Computed values

crystal; symmetry; functional; remark; total spin moment [μB/formula unit]
Gd6Y6Al16Si3O48; R3; DFT-r2SCAN; the magnetic order is undecided; 0.00